Bi2Be3Cl12(011) surface [Amm2] by r2SCAN+rVV10 => surface formation energy 0.22 J/m²
XA-type Fe2CoSi(210) surface by r²SCAN => surface formation energy 2.51 J/m²
PbGa4S4(100) surface [Pa-3] by r²SCAN => surface formation energy 0.56 J/m²
Cu2BeGeTe4(100) surface [I-4] by r²SCAN => surface formation energy 0.60 J/m²
perovskite ErMnO3(301) surface by r²SCAN (remark: may be polar) => surface formation energy 1.39 J/m²
Ti6CSe2(11-20) surface [P-62m] by r²SCAN => surface formation energy 1.24 J/m²
Sc2Ge2O7(101) surface [P2_1/c] by r²SCAN => surface formation energy 1.13 J/m²
CaPa3N4(100) surface [Cmmm] by r²SCAN => surface formation energy 1.38 J/m²